a-Hf0.76La0.16Si0.08O0.88N0.69
functional: r2SCAN+rVV10
remark: a learned potential made the glass; this method failed its lab check; its conductivities tend to be low
κAF at 600 K: 0.847 W m-1 K-1